- monoclinic Sr3B2S6 [No. 15], antisite S on the B sublattice (S_B): r2SCAN with HSE06 band edges ε(0/-) − E_v 1.36 eV, E_c − ε(0/-) 1.94 eV, ε(-/3-) − E_v 2.70 eV, E_c − ε(-/3-) 0.60 eV
- orthorhombic Zr3MoRu2Si3 [No. 38], -1% [001] uniaxial strain: SCAN (remark: doubtful: the average over energy may be far from the value at the Fermi level itself, and can even change the other way) density of states within about 0.2 eV of the Fermi energy 0.325 states/eV per atom
- Al(SO4)(OH) [C2/c]: r²SCAN shear modulus G 59.5 GPa, Young's modulus 146 GPa, Poisson ratio 0.23, density ρ 3.03 g/cm³, bulk modulus 81.7 GPa, universal anisotropic index 0.90
- tetragonal Mg4GeSi [No. 123]: HSE06 + spin-orbit coupling intrinsic electrical conductivity divided by the relaxation time at 300 K 0.00075 ×10¹⁸ per Ω m s, intrinsic electrical conductivity divided by the relaxation time at 600 K 0.12 ×10¹⁸ per Ω m s, intrinsic electrical conductivity divided by the relaxation time at 900 K 0.85 ×10¹⁸ per Ω m s
- trigonal CsYZnBr6 [No. 149]: r2SCAN+rVV10 formation energy per atom -1.71 eV per atom
- TaTe3 [Cmcm]: r2SCAN+rVV10 bulk layer spacing d 6.77 angstrom, shortest distance between atoms in adjacent layers 3.96 angstrom
- rhombohedral SrMgAgZn [No. 160]: r²SCAN density of states at the Fermi energy 0.52 per eV per atom
- La3Ag [Imm2]: r²SCAN 5d-projected electron count per La site in the occupied bands 2.3, centroid of the occupied La 5d PDOS (E_F = 0) -0.94 eV, 4f-projected electron count per La site in the occupied bands 0.1, centroid of the occupied La 4f PDOS (E_F = 0) -0.69 eV, 4d-projected electron count per Ag site in the occupied bands 9.7, centroid of the occupied Ag 4d PDOS (E_F = 0) -4.95 eV
- tetragonal Sr2CuO2(CO3) [No. 87]: r²SCAN total magnetic moment per atom 0.00 μ_B/atom
- monoclinic K3Y2AcO6 [No. 12]: r²SCAN volume 17.4 Å^3/atom
- Pnma Cr3C2(001) on Fm-3m Rh(100): r2SCAN+rVV10 interface separation energy 6.07 J/m², minimum interfacial distance 2.15 angstrom, work function difference (Cr3C2 minus Rh) -0.25 eV
- rhombohedral HgSn(BO3)2 [No. 148]: r2SCANh (remark: without LO-TO splitting) highest Γ-point phonon frequency 1252 cm-1